[r2SCAN with spin–orbit coupling] tetragonal CaGaN in P4/nmm, tetragonal (remark: The undoped crystal's own electrons and holes change the coefficient by 10 μV/K or more up to 10²¹ per cm³ at 300 K, up to 10²¹ at 600 K and up to 10²¹ at 900 K, and the second set's often at heavier doping and lower temperature too. Those values, of which some even have their sign reversed, hang on the overlap, and on giving electrons and holes the same relaxation time. r2SCAN can close a real gap. HSE06 gives these bands no gap): undoped Seebeck coefficient (a, 300 K) = -6 μV/K, undoped Seebeck coefficient (a, 600 K) = -12 μV/K, undoped Seebeck coefficient (a, 900 K) = -18 μV/K, undoped Seebeck coefficient (c, 300 K) = 3 μV/K, undoped Seebeck coefficient (c, 600 K) = 5 μV/K, undoped Seebeck coefficient (c, 900 K) = 4 μV/K
[HSE06 with spin–orbit coupling] monoclinic SbAsTe3 in C2/m, monoclinic: undoped Seebeck coefficient (300 K) = 109 μV/K, undoped Seebeck coefficient (600 K) = -43 μV/K, undoped Seebeck coefficient (900 K) = -83 μV/K
[r2SCAN with spin–orbit coupling] Ba8Bi4OF2 in I4/mmm (remark: The undoped crystal's own electrons and holes change the coefficient by 10 μV/K or more up to 10¹⁹ per cm³ at 300 K, up to 10¹⁹ at 600 K and up to 10²⁰ at 900 K, and the second set's often at heavier doping and lower temperature too. Those values hang on the gap, and on giving electrons and holes the same relaxation time. r2SCAN usually makes a gap too narrow. HSE06 gives these bands a gap of 0.38 eV): undoped Seebeck coefficient (a, 300 K) = 68 μV/K, undoped Seebeck coefficient (a, 600 K) = 57 μV/K, undoped Seebeck coefficient (a, 900 K) = 42 μV/K
[HSE06 with spin–orbit coupling] orthorhombic CaTiN2 in Pmmn, orthorhombic: undoped Seebeck coefficient (900 K) = -288 μV/K
[r2SCAN with spin–orbit coupling] trigonal GaSiTe3 in P-31m, trigonal (remark: The undoped crystal's own electrons and holes change the coefficient by 10 μV/K or more up to 10¹⁸ per cm³ at 300 K, up to 10¹⁹ at 600 K and up to 10²⁰ at 900 K, and the second set's often at heavier doping and lower temperature too. Those values, of which some even have their sign reversed, hang on the gap, and on giving electrons and holes the same relaxation time. r2SCAN usually makes a gap too narrow. HSE06 gives these bands a gap of 0.42 eV): undoped Seebeck coefficient (300 K) = 9 μV/K, undoped Seebeck coefficient (600 K) = -53 μV/K, undoped Seebeck coefficient (900 K) = -84 μV/K
[HSE06 with spin–orbit coupling] orthorhombic RuAsP in Pmn2_1, orthorhombic: undoped Seebeck coefficient (600 K) = 315 μV/K, undoped Seebeck coefficient (900 K) = 178 μV/K
[r2SCAN with spin–orbit coupling] chalcopyrite-type zinc germanium phosphide: undoped Seebeck coefficient (900 K) = 17 μV/K
[r2SCAN with spin–orbit coupling] Ag2SnSiTe4 in Fmm2 (remark: The undoped crystal's own electrons and holes change the coefficient by 10 μV/K or more up to 10¹⁸ per cm³ at 600 K and up to 10¹⁹ at 900 K, and the second set's often at heavier doping and lower temperature too. Those values, of which some even have their sign reversed, hang on the gap, and on giving electrons and holes the same relaxation time. r2SCAN usually makes a gap too narrow. HSE06 gives these bands a gap of 0.70 eV): undoped Seebeck coefficient (a, 300 K) = -198 μV/K, undoped Seebeck coefficient (a, 600 K) = -134 μV/K, undoped Seebeck coefficient (a, 900 K) = -106 μV/K, undoped Seebeck coefficient (b, 300 K) = -73 μV/K, undoped Seebeck coefficient (b, 600 K) = 85 μV/K, undoped Seebeck coefficient (b, 900 K) = 15 μV/K
[HSE06 with spin–orbit coupling] Sr2ZnHfS5 in Cmc21: undoped Seebeck coefficient (900 K) = -540 μV/K
[r2SCAN with spin–orbit coupling] orthorhombic Si2Se in Cmcm, orthorhombic (remark: The undoped crystal's own electrons and holes change the coefficient by 10 μV/K or more up to 10¹⁹ per cm³ at 300 K, up to 10²⁰ at 600 K and up to 10²⁰ at 900 K, and the second set's often at heavier doping and lower temperature too. Those values, of which some even have their sign reversed, hang on the gap, and on giving electrons and holes the same relaxation time. r2SCAN usually makes a gap too narrow. HSE06 gives these bands a gap of 0.50 eV): undoped Seebeck coefficient (300 K) = -23 μV/K, undoped Seebeck coefficient (600 K) = -20 μV/K, undoped Seebeck coefficient (900 K) = -21 μV/K
[r2SCAN with spin–orbit coupling] MgHfN2 in R-3m: undoped Seebeck coefficient (900 K) = -447 μV/K
[HSE06 with spin–orbit coupling] monoclinic HgZn2Te3 in Cc, monoclinic: undoped Seebeck coefficient (best conducting, 600 K) = -629 μV/K, undoped Seebeck coefficient (best conducting, 900 K) = -406 μV/K, undoped Seebeck coefficient (second, 600 K) = -647 μV/K, undoped Seebeck coefficient (second, 900 K) = -416 μV/K, undoped Seebeck coefficient (third, 600 K) = -612 μV/K, undoped Seebeck coefficient (third, 900 K) = -389 μV/K